Task: estimate the r2SCAN meta-GGA result for hexagonal LiCo6P4 (P-6m2, #187).
Answer: net magnetic moment μ 0.00 Bohr magnetons per atom

Q: What does r2SCAN meta-GGA give for Tb12P3Se10 (P-1) (remark: 4f moments left out)?
A: The net magnetic moment μ is 0.00 Bohr magnetons per atom.

Q: What does r2SCAN meta-GGA give for hexagonal La3NiAl3Si2 (P-62m, #189)?
A: The net magnetic moment μ is 0.00 Bohr magnetons per atom.

Q: What does r2SCAN+rVV10 give for orthorhombic La2Rh4Pb3 (Cmce, #64)?
A: The net magnetic moment μ is 0.00 Bohr magnetons per atom.

Task: estimate the r2SCAN meta-GGA result for Ir2GeSi (P21/c).
Answer: net magnetic moment μ 0.00 Bohr magnetons per atom

Task: estimate the r2SCAN+U result for monoclinic TiNbO4 (Cm, #8).
Answer: net magnetic moment μ 0.00 Bohr magnetons per atom

Q: What does r2SCAN meta-GGA give for hexagonal La4MnOSe6 (P6_3mc, #186)?
A: The net magnetic moment μ is 0.00 Bohr magnetons per atom.

Q: What does MS-PBEl give for VRhCoNi (Pmmm) (remark: doubtful)?
A: The net magnetic moment μ is 0.21 Bohr magnetons per atom.